{"compound": "CaZnGe (calcium zinc germanide)", "space_group": "F-43m, #216", "method": "GGA-PBEsol", "mass per unit volume [g/cc]": 4.670, "⟨d_NN⟩ [Å]": 2.740, "lattice parameter a [Å]": 6.327, "average Ge-site bond length (4 nearest neighbors) [Å]": 2.740}
{"compound": "intermetallic Ca3LaZn8", "space_group": "R3m, #160", "method": "r²SCAN", "minimum Zn–Zn interatomic distance [Å]": 2.73, "minimum calcium–zinc bond distance d_min [Å]": 3.20, "minimum lanthanum–zinc bond distance d_min [Å]": 3.24}
{"compound": "Cs2NaLuAt6", "space_group": "Fm-3m, #225", "method": "r2SCAN+rVV10", "E_above_hull [meV/atom]": 25, "mass per unit volume [g/cc]": 6.08, "formation enthalpy with spin-orbit coupling [eV atom⁻¹]": -1.265}
{"compound": "TbBi2O4I", "space_group": "P4/mmm, #123", "system": "T = 300 K", "method": "r²SCAN", "Λ_median of heat-carrying phonons [nm]": 19, "median velocity of the phonons responsible for heat conduction [km s⁻¹]": 1.9, "median lifetime of the phonons responsible for heat conduction [ps]": 11}